First-principles data

Li2O [Pn-3m]
functional: PET-OMat-S (machine-learned potential)
unit cell volume: 72.97 Å³
number of atoms in the cell: 6
volume per atom: 12.16 Å³